Compound & Symmetry & Functional & Result & experiment \\
\hline
CsNa3U4Mo2O20 & P-1 & DFT (r2SCAN) & valence-band hole effective mass at an angle of 14° to a 2.4 m_0; effective mass of holes at 14° to the ac-plane normal 3.5 m_0 & - \\
ordered Ba₀.₅Ca₂.₅Mg₂ & P4/mmm, no. 123 & DFT (r2SCAN) & D(E_F) 0.87 per eV per atom & - \\
Zr₄InGe₇ & I4̄m2, no. 119 & DFT (r2SCAN) & bulk modulus B 115 GPa & - \\
PtP₂O₆ & Pmna, no. 53 & DFT (r2SCAN) & nearest-neighbour bond length d(P–O) 1.50 Å; nearest-neighbour bond length d(Pt–O) 2.01 Å & - \\
WMo₂Al₈ & C2/m, no. 12 & DFT (r2SCAN) & elastic constant C11 325 GPa; elastic constant C12 91.0 GPa; elastic constant C13 61.2 GPa; elastic constant C22 275 GPa; elastic constant C23 114 GPa; elastic constant C33 282 GPa & - \\
Y₂Ag₂USe₆ & P1̄, no. 2 & hybrid DFT (HSE06) & computed band-gap energy 2.16 eV & - \\
Ag₂CdSnSe₂S₂ & P2₁, no. 4 & hybrid DFT (HSE06) & computed min. direct gap 1.16 eV & - \\
Np2O5 & P2/c & r2SCAN+U & energy above the ground-state hull 0.0 meV atom⁻¹; crystal density 8.09 g/cm3 & density 8.18 g/cm³ (monoclinic) \\